Simulation summary

rubidium orthovanadate (Pmn2_1) / r²SCAN / unit cell volume (16 atoms) 340.8 Å³
Ta16C8SbAs7 (P-6m2) / r²SCAN / cell volume V 460.8 Å³ / number of formula units Z 1
Ni3VS4 (P-43m) / PBE / unit cell volume 147.3 Å³ / number of atoms in the cell 8
C16H12N2O (P2_1) / r2SCAN+rVV10 / unit cell volume (Z = 2) 544.4 Å³
GaBP2 (P-6m2) / LDA / volume of the conventional unit cell 77.57 Å³ / number of atoms in the cell 4
Ba2SnTiO6 (P4/mmm) / rigid-ion Morse (force field) / cell volume V 134.2 Å³ / number of formula units Z 1 / volume per atom 13.42 Å³
thallium(I) telluride (P-3m1) / PBEsol (remark: doubtful: it relaxed to a cell whose proportions differ from the given one's by over 8%) / conventional cell volume (Z = 1) 101.0 Å³ / volume per atom 33.67 Å³
Ca2MoO5 (I4mm) / PBEsol / unit-cell volume 279.3 Å³ / number of atoms in the cell 16
rutile MgF2 (P42/mnm) / PET-MAD-S 1.6 (machine-learned potential) / volume of the conventional unit cell (6 atoms) 64.79 Å³ / volume per atom 10.80 Å³
Ni3Te2 (P2_1/m) / MACE-MPA-0 (machine-learned potential) / cell volume V 174.9 Å³ / number of formula units Z 2
Cu3TaPdTe4 (P-42m) / r²SCAN / unit cell volume 219.0 Å³ / number of formula units Z 1
TiW2AlC2 (P63/mmc) / PET-OMat-S (machine-learned potential) / unit cell volume 146.7 Å³ / number of atoms in the cell 12